{"compound": "MgBiO3", "space_group": "P21/c, no. 14", "system": "(001) surface plane, outermost layer MgO, subsurface MgO, from the bulk band edges", "method": "HSE06", "conduction band minimum below the vacuum level [eV]": 4.25}
{"compound": "YLiKF5", "space_group": "P21/c, no. 14", "system": "(100) surface plane, outermost layer KF, subsurface F, from the bulk band edges", "method": "r2SCAN", "conduction band minimum below the vacuum level [eV]": 0.04}
{"compound": "Bi2O6Se", "space_group": "Ccce, no. 68", "system": "(011) surface plane, outermost layer O, subsurface Bi, from the bulk band edges", "method": "HSE06", "conduction band minimum below the vacuum level [eV]": 3.73}
{"compound": "CrYO4F", "space_group": "C2/m, no. 12", "system": "(001) surface plane, outermost layer O, subsurface Cr, from the bulk band edges", "method": "r2SCAN", "conduction band minimum below the vacuum level [eV]": 6.02}
{"compound": "HgKSe", "space_group": "C2/m, no. 12", "system": "(001) surface plane, 7.2 Å film", "method": "rSCAN", "conduction band minimum below the vacuum level [eV]": 2.39}
{"compound": "tetragonal spinel NbZnLiO4", "space_group": "P4322, no. 95", "system": "(001) surface plane, outermost layer half a layer of Zn, subsurface O, from the bulk band edges", "method": "r2SCAN", "conduction band minimum below the vacuum level [eV]": 3.79}
{"compound": "In2MgAs2", "space_group": "P63/mmc, no. 194", "system": "(11-20) surface plane, 8.1 Å film", "method": "HSE06", "conduction band minimum below the vacuum level [eV]": 4.00}
{"compound": "GaB2As2Sb", "space_group": "Imm2, no. 44", "system": "(100) surface plane, 3.5 Å film", "method": "mBEEF", "conduction band minimum below the vacuum level [eV]": 3.88}
{"compound": "AsP3", "system": "Pb_{As} center in a sheet, 1 in 12", "method": "r2SCAN", "remark": "doubtful", "conduction band minimum below the vacuum level [eV]": 5.32}
{"compound": "NaSbS2", "system": "film with its surfaces parallel to the (001) planes, about 11 Å thick", "method": "BEEF-vdW", "conduction band minimum below the vacuum level [eV]": 4.31}
{"compound": "Na2S2O7", "space_group": "P-1, no. 2", "system": "(100) surface plane, outermost layer O, subsurface NaO, from the bulk band edges", "method": "HSE06", "conduction band minimum below the vacuum level [eV]": 1.04}
{"compound": "VO", "space_group": "Pmmn", "system": "(101) surface, ending in VO over VO, from the bulk band edges", "method": "HSE06", "conduction band minimum below the vacuum level [eV]": -0.57}
{"compound": "orthorhombic CaGe2O5", "system": "(010) surface plane, outermost layer half a layer of Ge2O2, subsurface O, from the bulk band edges", "method": "r2SCAN", "conduction band minimum below the vacuum level [eV]": 4.59}
{"compound": "RuVAs", "space_group": "F-43m, no. 216", "system": "(110) surface plane, outermost layer RuVAs, subsurface RuVAs, from the bulk band edges", "method": "r2SCAN", "conduction band minimum below the vacuum level [eV]": 3.95}
{"compound": "ordered Mg0.5Hg0.5O", "space_group": "R-3m, no. 166", "system": "(01-12) surface plane, outermost layer O, subsurface MgHg, from the bulk band edges", "method": "r2SCAN", "conduction band minimum below the vacuum level [eV]": 3.68}
{"compound": "SnZr3O8", "space_group": "I-42m, no. 121", "system": "(001) surface plane, outermost layer 2 O, subsurface 2 Zr, from the bulk band edges", "method": "HSE06", "conduction band minimum below the vacuum level [eV]": 3.35}